Calculated properties

r2SCAN+rVV10 run on K1 Np2 S4 [#10] finished: E_hull = 54 meV atom⁻¹, cohesive energy per atom = 5.18 eV per atom, DOS(EF) = 0.19 per eV per atom, bare electronic specific heat coefficient γ = 3.22 mJ/(mol K²), mass density = 5.05 g cm⁻³, ΔEf with SOC = -1.859 eV per atom
PBEsol+DMFT run on CsCl-type RuSi [Pm-3m] finished: electronic specific heat coefficient Cel/T = 0.630 mJ/(mol K²)